Computed values

O in place of C at the interface of TiC(111) on 4H-SiC(0001), 3.05×10¹⁴ per cm² | HSE (remark: a lone dopant may differ; an idealized interface; the same calculation in r2SCAN failed its lab check on Si and Ge) | segregation energy (from the interior of 4H-SiC) -3.46 eV | segregation energy (from the interior of TiC) 0.68 eV | partition energy (inside TiC less inside 4H-SiC) -4.14 eV | shift of the electron barrier (doped less clean) -0.11 eV
H in an interstitial site at the interface between NiGe(010) and the Ge(001) substrate, 0.78×10¹⁴ cm⁻² | r²SCAN (remark: another sort of site lies lower; an idealized interface; this method failed its lab check) | segregation energy (from the interior of Ge) -1.24 eV | segregation energy (from the interior of NiGe) -0.48 eV
Pt-for-Ti substitution at the C49-TiSi<sub>2</sub>(131)//Si(111) interface, 1.3×10¹⁴ cm⁻² | HSE (remark: another sort of site lies lower; an idealized interface; the same calculation in r2SCAN failed its lab check) | segregation energy (from the interior of C49-TiSi2) -2.26 eV | shift of the electron barrier (doped less clean) -0.19 eV